First-principles data

formula & space group & method & remark & E$_{f}$ [eV atom⁻¹] \\
\hline
Ca$_{6}$Bi$_{3}$O$_{2}$ & I4/mmm, No. 139 & r2SCAN+rVV10 & - & -1.80 \\
Cd4HgSe5 & I-4 & DFT-PBEsol & - & -0.49 \\
Cu$_{2}$CdGeS$_{4}$ & Ama2, No. 40 & DFT-HSE06 & doubtful: it includes the strain energy of another functional's geometry & -0.36 \\
Sc3AlB4 & Pmmm & DFT-r2SCAN & - & -0.76 \\